DFT results

DFT (r2SCAN) predicts that Sc4Mg intermetallic (I4/m) has a spectral reflectance R(λ) at 450 nm of 47 %, a spectral reflectance R(λ) at 550 nm of 49 %, a spectral reflectance R(λ) at 633 nm of 54 % and a spectral reflectance R(λ) at 650 nm of 56 %.
DFT (r2SCAN) predicts that TaPtZn intermetallic (P-62m) has a spectral reflectance R(λ) at 450 nm of 57 %, a spectral reflectance R(λ) at 550 nm of 56 %, a spectral reflectance R(λ) at 633 nm of 55 % and a spectral reflectance R(λ) at 650 nm of 55 %.
DFT (r2SCAN) gives MoFeNiPt intermetallic (I-4m2) a spectral reflectance R(λ) at 450 nm of 62 %, a spectral reflectance R(λ) at 550 nm of 59 %, a spectral reflectance R(λ) at 633 nm of 61 % and a spectral reflectance R(λ) at 650 nm of 62 %.
DFT (r2SCAN) gives Rh2InAl (P4/mmm) a spectral reflectance R(λ) at 450 nm of 47 %, a spectral reflectance R(λ) at 550 nm of 48 %, a spectral reflectance R(λ) at 633 nm of 51 % and a spectral reflectance R(λ) at 650 nm of 52 %.
DFT (r2SCAN) gives Sc3IrGa3 intermetallic (C2/m) a spectral reflectance R(λ) at 450 nm of 44 %, a spectral reflectance R(λ) at 550 nm of 50 %, a spectral reflectance R(λ) at 633 nm of 52 % and a spectral reflectance R(λ) at 650 nm of 53 %.
DFT (r2SCAN) predicts that CaPdSi2 (Cmcm) has a spectral reflectance R(λ) at 450 nm of 35 %, a spectral reflectance R(λ) at 550 nm of 38 %, a spectral reflectance R(λ) at 633 nm of 44 % and a spectral reflectance R(λ) at 650 nm of 46 %.
DFT (r2SCAN) predicts that BaAu2As2 (barium gold arsenide) (C2/m) has a spectral reflectance R(λ) at 450 nm of 41 %, a spectral reflectance R(λ) at 550 nm of 39 %, a spectral reflectance R(λ) at 633 nm of 36 % and a spectral reflectance R(λ) at 650 nm of 36 %.
DFT (r2SCAN) predicts that Ti5P3 (titanium phosphide) (P63/mcm) has a spectral reflectance R(λ) at 450 nm of 47 %, a spectral reflectance R(λ) at 550 nm of 55 %, a spectral reflectance R(λ) at 633 nm of 58 % and a spectral reflectance R(λ) at 650 nm of 59 %.
DFT (r2SCAN) gives HfPd6Ge (Cmmm) a spectral reflectance R(λ) at 450 nm of 60 %, a spectral reflectance R(λ) at 550 nm of 56 %, a spectral reflectance R(λ) at 633 nm of 57 % and a spectral reflectance R(λ) at 650 nm of 57 %.
DFT (r2SCAN) predicts that Rh2PdSb (rhodium palladium antimonide) (P4/mmm) has a spectral reflectance R(λ) at 450 nm of 64 %, a spectral reflectance R(λ) at 550 nm of 65 %, a spectral reflectance R(λ) at 633 nm of 66 % and a spectral reflectance R(λ) at 650 nm of 66 %.
DFT (r2SCAN) gives HfRhSi (hafnium rhodium silicide) (Pnma) a spectral reflectance R(λ) at 450 nm of 44 %, a spectral reflectance R(λ) at 550 nm of 50 %, a spectral reflectance R(λ) at 633 nm of 54 % and a spectral reflectance R(λ) at 650 nm of 53 %.
DFT (r2SCAN) gives MgAg2Ga4 (Imm2) a spectral reflectance R(λ) at 450 nm of 78 %, a spectral reflectance R(λ) at 550 nm of 80 %, a spectral reflectance R(λ) at 633 nm of 80 % and a spectral reflectance R(λ) at 650 nm of 80 %.
DFT (r2SCAN) predicts that SrPdAu intermetallic (C2/m) has a spectral reflectance R(λ) at 450 nm of 43 %, a spectral reflectance R(λ) at 550 nm of 46 %, a spectral reflectance R(λ) at 633 nm of 46 % and a spectral reflectance R(λ) at 650 nm of 46 %.
DFT (r2SCAN) predicts that Sc2MnZn3 intermetallic (P63/mmc) has a spectral reflectance R(λ) at 450 nm of 46 %, a spectral reflectance R(λ) at 550 nm of 54 %, a spectral reflectance R(λ) at 633 nm of 60 % and a spectral reflectance R(λ) at 650 nm of 61 %.
r2SCAN+rVV10 gives CaFeB (calcium iron boride) (P4/nmm) a spectral reflectance R(λ) at 450 nm of 36 %, a spectral reflectance R(λ) at 550 nm of 34 %, a spectral reflectance R(λ) at 633 nm of 36 % and a spectral reflectance R(λ) at 650 nm of 37 %.
r2SCAN+rVV10 gives PtLa4AsS2 (P2/m) a spectral reflectance R(λ) at 450 nm of 25 %, a spectral reflectance R(λ) at 550 nm of 24 %, a spectral reflectance R(λ) at 633 nm of 20 % and a spectral reflectance R(λ) at 650 nm of 21 %.
DFT (r2SCAN) gives La3Rh9B2As (P-3m1) a spectral reflectance R(λ) at 450 nm of 49 %, a spectral reflectance R(λ) at 550 nm of 51 %, a spectral reflectance R(λ) at 633 nm of 53 % and a spectral reflectance R(λ) at 650 nm of 54 %.
DFT (r2SCAN) predicts that Sr2La3Si7 (P-62m) has a spectral reflectance R(λ) at 450 nm of 45 %, a spectral reflectance R(λ) at 550 nm of 51 %, a spectral reflectance R(λ) at 633 nm of 50 % and a spectral reflectance R(λ) at 650 nm of 48 %.
DFT (r2SCAN) predicts that Sr6PdZn5 intermetallic (Cmmm) has a spectral reflectance R(λ) at 450 nm of 51 %, a spectral reflectance R(λ) at 550 nm of 49 %, a spectral reflectance R(λ) at 633 nm of 51 % and a spectral reflectance R(λ) at 650 nm of 54 %.
DFT (r2SCAN) predicts that MnCo2Zn intermetallic (P4/mmm) has a spectral reflectance R(λ) at 450 nm of 54 %, a spectral reflectance R(λ) at 550 nm of 54 %, a spectral reflectance R(λ) at 633 nm of 52 % and a spectral reflectance R(λ) at 650 nm of 52 %.
DFT (r2SCAN) predicts that ZrRhAuZn intermetallic (I-4m2) has a spectral reflectance R(λ) at 450 nm of 49 %, a spectral reflectance R(λ) at 550 nm of 56 %, a spectral reflectance R(λ) at 633 nm of 56 % and a spectral reflectance R(λ) at 650 nm of 55 %.
DFT (r2SCAN) predicts that MnPt2Au (I4/mmm) has a spectral reflectance R(λ) at 450 nm of 66 %, a spectral reflectance R(λ) at 550 nm of 65 %, a spectral reflectance R(λ) at 633 nm of 59 % and a spectral reflectance R(λ) at 650 nm of 59 %.
DFT (r2SCAN) gives Ba2CuAu6Si (barium copper gold silicide) (R-3m) a spectral reflectance R(λ) at 450 nm of 50 %, a spectral reflectance R(λ) at 550 nm of 47 %, a spectral reflectance R(λ) at 633 nm of 54 % and a spectral reflectance R(λ) at 650 nm of 55 %.
DFT (r2SCAN) gives Sr2Ni4InGe3 (strontium nickel indium germanide) (P-4m2) a spectral reflectance R(λ) at 450 nm of 42 %, a spectral reflectance R(λ) at 550 nm of 55 %, a spectral reflectance R(λ) at 633 nm of 62 % and a spectral reflectance R(λ) at 650 nm of 63 %.
r2SCAN+U predicts that Ba2CoRhO6 (I4/mmm) has a spectral reflectance R(λ) at 450 nm of 16 %, a spectral reflectance R(λ) at 550 nm of 28 %, a spectral reflectance R(λ) at 633 nm of 36 % and a spectral reflectance R(λ) at 650 nm of 37 %.